At the r²SCAN+SOC level, holes in Sr5Bi2O2 (P4/mmm) (remark: The undoped crystal's own electrons and holes change the coefficient by 10 μV/K or more up to 10¹⁸ per cm³ at 600 K and up to 10¹⁹ at 900 K, and the second set's often at heavier doping and lower temperature too. Those values hang on the gap, and on giving electrons and holes the same relaxation time. r2SCAN usually makes a gap too narrow. HSE06 gives these bands a gap of 0.63 eV) shows a Seebeck coefficient α for a doping density of 1e+18/cm³ at 900 K of 137 μV/K, a Seebeck coefficient α for a doping density of 1e+19/cm³ at 900 K of 296 μV/K and a Seebeck coefficient α for a doping density of 1e+20/cm³ at 900 K of 156 μV/K.
According to HSE06, conduction electrons in tetragonal double perovskite Ba2HoTaO6 has a Seebeck coefficient α for a doping density of 1e+18/cm³ at 900 K of -742 μV/K, a Seebeck coefficient α for a doping density of 1e+19/cm³ at 900 K of -543 μV/K, a Seebeck coefficient α for a doping density of 1e+20/cm³ at 900 K of -347 μV/K and a Seebeck coefficient α for a doping density of 1e+21/cm³ at 900 K of -160 μV/K.
At the HSE06+SOC level, hole carriers in triclinic TiNbSbO6 (P-1) shows a Seebeck coefficient α for a doping density of 1e+18/cm³ at 900 K of 705 μV/K, a Seebeck coefficient α for a doping density of 1e+19/cm³ at 900 K of 506 μV/K, a Seebeck coefficient α for a doping density of 1e+20/cm³ at 900 K of 310 μV/K and a Seebeck coefficient α for a doping density of 1e+21/cm³ at 900 K of 125 μV/K.
At the r²SCAN+SOC level, holes in delafossite AgScO2 (R-3m) shows a Seebeck coefficient α for a doping density of 1e+18/cm³ at 900 K of 830 μV/K, a Seebeck coefficient α for a doping density of 1e+19/cm³ at 900 K of 632 μV/K, a Seebeck coefficient α for a doping density of 1e+20/cm³ at 900 K of 434 μV/K and a Seebeck coefficient α for a doping density of 1e+21/cm³ at 900 K of 240 μV/K.
According to HSE06+SOC, conduction electrons in tetragonal Na2CaP4O12 (P4/nbm) has a Seebeck coefficient α for a doping density of 1e+18/cm³ at 900 K of -551 μV/K, a Seebeck coefficient α for a doping density of 1e+19/cm³ at 900 K of -354 μV/K and a Seebeck coefficient α for a doping density of 1e+20/cm³ at 900 K of -171 μV/K.
According to HSE06+SOC, hole carriers in monoclinic CuSi2P3 (Cc) has a Seebeck coefficient α for a doping density of 1e+18/cm³ at 900 K of 523 μV/K, a Seebeck coefficient α for a doping density of 1e+19/cm³ at 900 K of 463 μV/K, a Seebeck coefficient α for a doping density of 1e+20/cm³ at 900 K of 268 μV/K and a Seebeck coefficient α for a doping density of 1e+21/cm³ at 900 K of 90 μV/K.
According to r²SCAN+SOC, electrons in Pt9Cu3B5 (P-62m) (remark: The undoped crystal's own electrons and holes change the coefficient by 10 μV/K or more up to 10²¹ per cm³ at 300 K, up to 10²¹ at 600 K and up to 10²¹ at 900 K, and the second set's often at heavier doping and lower temperature too. Those values hang on the overlap, and on giving electrons and holes the same relaxation time. r2SCAN can close a real gap. HSE06 gives these bands no gap) has a Seebeck coefficient α for a doping density of 1e+18/cm³ at 900 K of -26 μV/K, a Seebeck coefficient α for a doping density of 1e+19/cm³ at 900 K of -26 μV/K, a Seebeck coefficient α for a doping density of 1e+20/cm³ at 900 K of -26 μV/K and a Seebeck coefficient α for a doping density of 1e+21/cm³ at 900 K of -25 μV/K.
According to r²SCAN+SOC, holes in GeO2 (C2) (remark: The holes are so heavy that they may hop rather than move in bands, which the calculation assumes) has a Seebeck coefficient α for a doping density of 1e+18/cm³ at 900 K of 858 μV/K, a Seebeck coefficient α for a doping density of 1e+19/cm³ at 900 K of 659 μV/K, a Seebeck coefficient α for a doping density of 1e+20/cm³ at 900 K of 461 μV/K and a Seebeck coefficient α for a doping density of 1e+21/cm³ at 900 K of 263 μV/K.
At the HSE06+SOC level, conduction electrons in monoclinic NbBr4 (C2/m) shows a Seebeck coefficient α for a doping density of 1e+18/cm³ at 900 K of -720 μV/K, a Seebeck coefficient α for a doping density of 1e+19/cm³ at 900 K of -522 μV/K, a Seebeck coefficient α for a doping density of 1e+20/cm³ at 900 K of -325 μV/K and a Seebeck coefficient α for a doping density of 1e+21/cm³ at 900 K of -131 μV/K.
According to r²SCAN+SOC, hole carriers in monoclinic Zn3Mo2O9 (P21/m) has a Seebeck coefficient α for a doping density of 1e+18/cm³ at 900 K of 736 μV/K, a Seebeck coefficient α for a doping density of 1e+19/cm³ at 900 K of 538 μV/K, a Seebeck coefficient α for a doping density of 1e+20/cm³ at 900 K of 339 μV/K and a Seebeck coefficient α for a doping density of 1e+21/cm³ at 900 K of 141 μV/K.
At the r²SCAN+SOC level, conduction electrons in trigonal BaSi2 (remark: The undoped crystal's own electrons and holes change the coefficient by 10 μV/K or more up to 10²¹ per cm³ at 300 K, up to 10²¹ at 600 K and up to 10²¹ at 900 K, and the second set's often at heavier doping and lower temperature too. Those values hang on the overlap, and on giving electrons and holes the same relaxation time. r2SCAN can close a real gap. HSE06 gives these bands no gap) shows a Seebeck coefficient α for a doping density of 1e+18/cm³ at 900 K of -7 μV/K, a Seebeck coefficient α for a doping density of 1e+19/cm³ at 900 K of -7 μV/K, a Seebeck coefficient α for a doping density of 1e+20/cm³ at 900 K of -7 μV/K and a Seebeck coefficient α for a doping density of 1e+21/cm³ at 900 K of -12 μV/K.
According to HSE06+SOC, hole carriers in monoclinic OsSbSe (P21/c) has a Seebeck coefficient α for a doping density of 1e+18/cm³ at 900 K of 773 μV/K, a Seebeck coefficient α for a doping density of 1e+19/cm³ at 900 K of 576 μV/K, a Seebeck coefficient α for a doping density of 1e+20/cm³ at 900 K of 378 μV/K and a Seebeck coefficient α for a doping density of 1e+21/cm³ at 900 K of 184 μV/K.